Calculated properties

According to PBEsol, a (1 0 1)-oriented surface of tetragonal C1 Co4 Ga2 Mn2 (I4/mmm, tetragonal) (12.6 Å film) has a magnetic moment of 0.9 μB/atom.
According to r2SCAN, Sr3LaScN4 (Cm) has a magnetic moment of 0.0 μB/atom.
According to r2SCAN, trigonal Ir1 Mg1 O6 Rh1 (P-31c, trigonal) has a magnetic moment of 0.3 μB/atom.
According to r2SCAN, monoclinic Eu1 I3 O9 (P21/c, monoclinic) has a magnetic moment of 0.5 μB/atom.
At the PBEsol level, monoclinic Cr1 Rh2 Te4 (C2/m, monoclinic) (-3% biaxial strain in the (100) plane, other dimensions held) shows a magnetic moment of 0.3 μB/atom.
At the r2SCAN level, Ti2VPt (P42/mmc) shows a magnetic moment of 0.0 μB/atom.
According to SCAN+rVV10, rhombohedral H6 La1 Os1 (R-3m, rhombohedral) has a magnetic moment of 0.1 μB/atom.
According to r2SCAN, AgCrNpO6 (P-31c) has a magnetic moment of 0.2 μB/atom.
According to r2SCAN, Mn3Ni (Fm-3m) has a magnetic moment of 1.2 μB/atom.
According to r2SCAN+rVV10, ZnBeS2 (Pmc21) has a magnetic moment of 0.0 μB/atom.
At the r2SCAN level, trigonal Al1 Fe1 H6 Li1 (P312, trigonal) shows a magnetic moment of 0.0 μB/atom.
According to HSEsol, trigonal Ge1 Sb1 Te1 (P3m1, trigonal) has a magnetic moment of 0.0 μB/atom.
According to r2SCAN, tetragonal Co1 Fe2 Ga1 (P4/mmm, tetragonal) has a magnetic moment of 1.7 μB/atom. Experimentally, Co1 Fe2 Ga1 (L2_1, Fm-3m) has a saturation moment per atom of 1.27 μB.
According to r2SCAN, hexagonal Ge4 Np5 (P63/mcm, hexagonal) has a magnetic moment of 2.4 μB/atom.
At the r2SCAN level, Cr2Ga7Ge (R-3m) (remark: the magnetic order is undecided) shows a magnetic moment of 0.0 μB/atom.
According to r2SCAN+rVV10, triclinic C12H8N2O9P2VZn2 (P-1, triclinic) has a magnetic moment of 0.0 μB/atom.
At the r2SCAN+U level, rhombohedral B2 Fe1 In1 O6 (R-3, rhombohedral) shows a magnetic moment of 0.0 μB/atom.
According to r2SCAN, orthorhombic As3 Co2 Mn3 Ru1 (Amm2, orthorhombic) has a magnetic moment of 1.4 μB/atom.
At the HSE06 level, orthorhombic Al2 Ge1 S1 (Pna21, orthorhombic) shows a magnetic moment of 0.0 μB/atom.
At the HSE06 level, tetragonal Fe2 Ge2 Y1 (I4/mmm, tetragonal) (remark: doubtful: it relaxed to a cell whose proportions differ from the given one's by over 8%) shows a magnetic moment of 1.1 μB/atom.
According to r2SCAN, tetragonal Ga2 Ge1 Mg1 N4 (I-42m, tetragonal) has a magnetic moment of 0.0 μB/atom.
At the r2SCAN level, tetragonal Au2 V1 Zn1 (P4/mmm, tetragonal) shows a magnetic moment of 0.0 μB/atom.
At the HSE06 level, tetragonal Ag3 Mn1 Ni12 (P4/mmm, tetragonal) (remark: doubtful: the cells may be in different spin or electronic states, so their differences needn't come from the stated change) shows a magnetic moment of 0.8 μB/atom.
According to r2SCAN+U, Li3Ni2SbO6 (C2/m) has a magnetic moment of 0.0 μB/atom.
According to r2SCAN, TaFe4Au (F-43m) has a magnetic moment of 1.5 μB/atom.
According to r2SCAN, Nb2NiAu (P4/mmm) has a magnetic moment of 0.0 μB/atom.
According to HSE06, cubic Al2 As3 Li3 O12 (Ia-3d, cubic) has a magnetic moment of 0.0 μB/atom.
At the r2SCAN+U level, orthorhombic Co1 La3 O6 (Cmc21, orthorhombic) shows a magnetic moment of 0.4 μB/atom.
According to r2SCAN+U, triclinic Cr1 Li4 O12 W3 (P1, triclinic) has a magnetic moment of 0.0 μB/atom.
At the r2SCAN level, rhombohedral C1 Sc5 (R-3m, rhombohedral) shows a magnetic moment of 0.4 μB/atom.
At the HSE06+D3(BJ) level, monoclinic Se6 Sn2 V1 (C2/m, monoclinic) shows a magnetic moment of 0.1 μB/atom.
At the r2SCAN level, monoclinic Ge2 La1 Mg6 (C2/m, monoclinic) shows a magnetic moment of 0.0 μB/atom.